Pt4La2Ge3P (space group P-4m2)
functional: r2SCAN meta-GGA
unscreened plasma energy of the conduction electrons: 4.22 eV
smallest principal Drude plasma energy ħω_p: 2.46 eV
position of the lowest plasmon resonance: 15.47 eV
absorptance averaged over the solar spectrum in the opaque limit: 45 %
luminous transmittance T_lum for a 10 nm thin film: 32 %
width of the hyperbolic region: 0.00 eV

Cu2RhMg (space group I-4m2)
functional: r2SCAN meta-GGA
unscreened plasma energy of the conduction electrons: 5.37 eV
smallest principal Drude plasma energy ħω_p: 5.15 eV
position of the lowest plasmon resonance: 10.15 eV
−ε1/ε2 at 633 nm: 0.22
absorptance averaged over the solar spectrum in the opaque limit: 40 %
luminous transmittance T_lum for a 10 nm thin film: 25 %